DFT results

1. IrSnTe₄ (space group #5): DFT (PBEsol) density of states within about 0.4 eV of the Fermi level 0.399 states/eV per atom, energy relative to the C2/m order 3.856 meV/atom
2. Ta₁₁Cr (space group #65), at p = 8 GPa: mBEEF density of states within about 0.4 eV of the Fermi level 1.212 states/eV per atom
3. ScIrCoB₂ (space group #119), neutral Ir vacancy, supercell of 25 atoms: r2SCAN+rVV10 (remark: doubtful: the average over energy may be far from the value at the Fermi level itself, and can even change the other way) density of states within about 0.4 eV of the Fermi level 0.472 states/eV per atom
4. Sr₂YScPt₄Zn₂ (space group #21): DFT (PBEsol) density of states within about 0.4 eV of the Fermi level 0.522 states/eV per atom, shear modulus (Hill average) 28.90 GPa, Young's modulus (Hill average) 78.27 GPa, highest zone-centre vibration of the computed cell 239.2 cm⁻¹, energy of mixing from SrScPt2Zn and SrYPt2Zn in the I-4m2 structure 2.405 meV/atom, Poisson's ratio (Hill average) 0.354
5. WNi₂ (space group #63): MS-PBEl density of states within about 0.4 eV of the Fermi level 0.685 states/eV per atom
6. A15 V₃Al: HSE06 hybrid DFT density of states within about 0.4 eV of the Fermi level 0.700 states/eV per atom, spin polarisation near the Fermi level -43.56 %, largest spin moment on one atom 0.551 μB
7. Pd₅Al₆ (space group #12), neutral Pd on the Al site (13-fold site), supercell of 33 atoms: HISS density of states within about 0.4 eV of the Fermi level 0.277 states/eV per atom
8. Hf₂Ti₂PdCu (space group #35), 2:2 superlattice: r2SCAN meta-GGA density of states within about 0.4 eV of the Fermi level 0.632 states/eV per atom
9. BaLa₂Se₃ (space group #164), Te replacing Se (next to 3 Ba and 3 La), 1 in every 12 substituted: AM05 density of states within about 0.4 eV of the Fermi level 0.454 states/eV per atom
10. NbSe2 (space group P63/mmc), Na substituting for Nb (site 2 of 2), 1 in 12: rev-vdW-DF2 density of states within about 0.4 eV of the Fermi level 0.554 states/eV per atom
11. SnPbSi₄CGe₅ (space group #146): r2SCAN meta-GGA density of states within about 0.4 eV of the Fermi level 0.148 states/eV per atom
12. NbSi₅CGe₅ (space group #156): DFT-LDA density of states within about 0.4 eV of the Fermi level 0.395 states/eV per atom
13. ε-TiO, Ta replacing Ti (6-fold site), 1 in every 18 substituted: r2SCAN+SOC density of states within about 0.4 eV of the Fermi level 0.356 states/eV per atom
14. MnCrGa (space group #42): DFT-LDA density of states within about 0.4 eV of the Fermi level 0.731 states/eV per atom
15. V₂Pd (space group #129): HSE06 hybrid DFT density of states within about 0.4 eV of the Fermi level 0.621 states/eV per atom
16. BaCoTaO5 (space group C2/c): DFT (PBEsol) density of states within about 0.4 eV of the Fermi level 0.329 states/eV per atom, spin polarisation near the Fermi level -97.50 %, largest spin moment on one atom 2.712 μB
17. TiCo2Ga3 (space group Cmcm): HSE06 hybrid DFT (remark: doubtful: the average over energy may be far from the value at the Fermi level itself, and can even change the other way) density of states within about 0.4 eV of the Fermi level 0.445 states/eV per atom
18. Mn2FeSn (space group F-43m), neutral Fe-on-Mn antisite (next to 4 Fe and 4 Mn), 32-atom cell: r2SCAN meta-GGA density of states within about 0.4 eV of the Fermi level 0.831 states/eV per atom, spin polarisation near the Fermi level -53.13 %, net spin moment of the cell 74.35 μB, largest spin moment on one atom 3.676 μB
19. CoAl (space group R-3m): DFT-LDA density of states within about 0.4 eV of the Fermi level 0.510 states/eV per atom
20. NiAu₅Cu₆ (space group #65): HSE06 hybrid DFT density of states within about 0.4 eV of the Fermi level 0.207 states/eV per atom
21. BaGe2 (space group P-3m1): DFT (PBEsol) density of states within about 0.4 eV of the Fermi level 0.218 states/eV per atom
22. LaNiO₂ (space group #123): BEEF-vdW density of states within about 0.4 eV of the Fermi level 0.283 states/eV per atom, spin polarisation near the Fermi level -19.58 %, largest spin moment on one atom 0.545 μB
23. Y₂MnIr₄Si₃ (space group #115): BEEF-vdW (remark: not the ground state) density of states within about 0.4 eV of the Fermi level 0.586 states/eV per atom, spin polarisation near the Fermi level -10.96 %, largest spin moment on one atom 3.076 μB
24. TaRu₃Si₂ (space group #123): DFT (PBEsol) density of states within about 0.4 eV of the Fermi level 0.514 states/eV per atom
25. Zr₁₀Si₇ (space group #162), Ti replacing Zr (site 1 of 3), 1 in every 30 substituted: DFT (PBEsol) density of states within about 0.4 eV of the Fermi level 0.617 states/eV per atom
26. TiNbMoCu (space group #47), +1.5% (001) biaxial strain: vdW-DF2 density of states within about 0.4 eV of the Fermi level 0.980 states/eV per atom, energy relative to the unstrained cell 4.427 meV/atom, mean in-plane stress, positive in tension 2.926 GPa
27. GdYIn₂Al₄ (space group #123), 1:1 superlattice: DFT-LDA density of states within about 0.4 eV of the Fermi level 0.459 states/eV per atom, spin polarisation near the Fermi level -20.68 %, largest spin moment on one atom 6.935 μB
28. BaMg₂AuZn (space group #107): WC density of states within about 0.4 eV of the Fermi level 0.652 states/eV per atom
29. CuS (space group #186), +1.2% (0001) biaxial strain: AM05 density of states within about 0.4 eV of the Fermi level 0.802 states/eV per atom
30. Mo3Ir (space group Pm-3n), Cd substituting for Ir, 1 in 8: r2SCAN meta-GGA density of states within about 0.4 eV of the Fermi level 0.997 states/eV per atom
31. ordered TiGe₀.₂₅Si₁.₇₅ (space group #99): rev-vdW-DF2 density of states within about 0.4 eV of the Fermi level 0.834 states/eV per atom
32. ScCuSi (space group P63/mmc): DFT (PBEsol) density of states within about 0.4 eV of the Fermi level 0.496 states/eV per atom